Simulation summary

## LuSeO$_{3}$F in P2$_{1}$/m
r²SCAN results
volume of the conventional unit cell (Z = 2): 191.6 Å³
volume per atom: 15.96 Å³

## CaMgIn4O8 in Pm
r²SCAN results
unit cell volume (14 atoms): 194.4 Å³

## Rb$_{2}$KAu$_{3}$Bi$_{2}$ in R$\bar{3}$m
MACE-MPA-0 (machine-learned potential) results
cell volume V (hexagonal axes): 838.1 Å³
number of formula units Z: 3

## Sn$_{2}$SbNbO$_{6}$ in Pmm2
MACE-MPA-0 (machine-learned potential) results
unit cell volume (10 atoms): 169.3 Å³

## chalcopyrite-type CuPN$_{2}$
HSE results
cell volume (16 atoms): 153.6 Å³

## MgCu2-type LuAl$_{2}$
PET-OMat-S (machine-learned potential) results
unit cell volume: 466.3 Å³
number of formula units Z: 8
volume per atom: 19.43 Å³

## Pt$_{3}$Ir$_{2}$Co$_{5}$ in P3m1
PET-OMat-S (machine-learned potential) results
unit-cell volume: 133.6 Å³
number of formula units Z: 1

## CoNi$_{2}$ in P6$_{3}$/mmc
r²SCAN results
conventional cell volume: 63.36 Å³
number of formula units Z: 2
volume per atom: 10.56 Å³

## Y$_{2}$MnS$_{4}$ in Fd$\bar{3}$m
mBEEF results
volume of the unit cell: 1381 Å³
number of formula units Z: 8

## Sc$_{3}$Ru$_{2}$Au in P4/mmm
r²SCAN results
volume of the unit cell (6 atoms): 103.2 Å³

## EuCuSF in P4/nmm
GGA-PBEsol results
unit cell volume (Z = 2): 124.8 Å³
volume per atom: 15.60 Å³

## Sn$_{2}$SeTe in R$\bar{3}$m
PET-OMAD-S (machine-learned potential) results
unit cell volume (hexagonal axes): 343.0 Å³
number of atoms in the cell: 12